A Li-on-Cd substitution in Cd1 Cu2 Ge1 S2 Se2 in C2 was studied in r2SCAN with HSE06 band edges, where its transition level above valence band (0/-1) equals 0.05 eV and its transition level below conduction band (0/-1) equals 1.15 eV. A S vacancy in S2 Se1 Zn3 in Cc (site at 0.39 0.25 0.63, multiplicity 4, Wyckoff letter a) was studied in DD-RSH-CAM, where its transition level above valence band (+2/0) equals 1.88 eV, its transition level below conduction band (+2/0) equals 1.77 eV, its transition level above valence band (0/-1) equals 3.02 eV, its transition level below conduction band (0/-1) equals 0.63 eV, its transition level above valence band (-1/-2) equals 3.23 eV and its transition level below conduction band (-1/-2) equals 0.42 eV.